Computed values

| compound | space group | case | theory | remark | result |
|---|---|---|---|---|---|
| Rb2CdGeS4 | I-4 | on the lattice of K2CdGeS4 | r²SCAN | - | εs 9.0 |
| Sr3In2P4 | Pnnm | interstitial P, in the growth that favours it most | r²SCAN+rVV10 with HSE06 band edges | - | ΔEf(q = +1) with the Fermi energy at the VBM 1.04 eV; ΔEf(q = 0) with the Fermi energy at the VBM 1.55 eV; ΔEf(q = -1) with the Fermi energy at the VBM 2.52 eV |
| a-Te0.51Ge0.3Ag0.19 | - | - | r²SCAN+rVV10 | a learned potential made the glass; its conductivities tend to be high | Cahill-Pohl minimum thermal conductivity at 300 K 0.32 W/(m K); Cahill–Pohl κ_min in the high-temperature limit 0.33 W/(m K); vL 2.70 km/s; shear-wave velocity VS 1.42 km/s |
| V2O4(SO4) | Pnma | - | r²SCAN+rVV10 | - | vanadium electric field gradient (Vzz) 4.25 ×10²¹ V/m²; electric field gradient asymmetry η at the vanadium nucleus 0.11; magnitude of e²qQ/h at the V site 5.35 MHz; highest zero-field quadrupole resonance frequency of the V nuclei 1.14 MHz; sulfur electric field gradient (Vzz) -8.05 ×10²¹ V/m²; electric field gradient asymmetry η at the sulfur nucleus 0.33 |
| monoclinic C17H13ClO2 | P21, no. 4 | - | HSE06 | - | calculated smallest direct gap 4.25 eV; calculated Eg (with SOC) 4.19 eV |
| tetragonal AlClO3Sr2 | P4/nmm, no. 129 | - | r²SCAN+rVV10 | - | formation enthalpy -3.22 eV per atom |
| La2AsTe | R-3m | - | r²SCAN+rVV10 | - | electron occupation of the 5d subshell per lanthanum atom 2.0; electron occupation of the 4f subshell per lanthanum atom 0.2; band center ε_4f − EF of occupied La states -2.25 eV; electron occupation of the 4s subshell per arsenic atom 1.5; band center ε_4s − EF of occupied As states -10.59 eV; electron occupation of the 4p subshell per arsenic atom 3.8 |
| monoclinic NaO12Ru3Sr4 | P21/c, no. 14 | - | HSE06 | - | calculated bandgap energy 1.26 eV |
| Ga2SeTeS | Cc | - | PBEsol | - | formation enthalpy -0.48 eV per atom |
| monoclinic C24H20O4 | P21/c, no. 14 | - | r²SCAN+D3(BJ) | - | lowest zone-center optical phonon frequency (negative if imaginary) 37.32 1/cm |
| BiP5 | P21/m | - | r²SCAN | - | C11 66.4 GPa; C12 34.1 GPa; C13 22.4 GPa; C22 158 GPa; C23 21.2 GPa; C33 71.4 GPa |
| tetragonal Ag2HgI4 | P-42m, no. 111 | - | r²SCAN+rVV10 | without LO-TO splitting | ω_max(Γ) 125 1/cm |